DFT results

1. NaLiB2O4 (I-4): PBE unit cell volume (48 atoms) 389.8 Å³, volume per atom 8.121 Å³
2. Sc₆Ge₂N (No. 225): PET-MAD-S 1.6 (machine-learned potential) unit cell volume 663.7 Å³, number of formula units Z 4
3. KBi (Pmma): vdW-DF-cx unit cell volume 273.4 Å³, number of atoms in the cell 8
4. SrTa₂NbO₆ (No. 71): r2SCAN volume of the conventional unit cell (Z = 4) 500.4 Å³
5. SnSi4 (Imm2): GFN1-xTB (tight binding) cell volume V 471.3 Å³, number of formula units Z 4
6. Li4Fe6O11 (C2): r2SCAN unit-cell volume (Z = 2) 485.9 Å³
7. PtAu₂ZrO₅ (No. 6): r2SCAN cell volume (72 atoms) 952.6 Å³
8. PbTiCSn (No. 25): LDA unit cell volume 84.79 Å³, number of atoms in the cell 4
9. vanadium oxysulfate (No. 2): r²SCAN+U unit cell volume (112 atoms) 1434 Å³
10. InLiO (P4/mmm): PBEsol cell volume V 39.63 Å³, number of formula units Z 1
11. K₄Na₃LiS₂Se₂ (No. 42): vdW-DF-cx unit cell volume 1275 Å³, number of formula units Z 4
12. Cd2Zn3SSe4 (R3m): PBEsol+D3(BJ) conventional cell volume (hexagonal axes) 694.3 Å³, number of atoms in the cell 30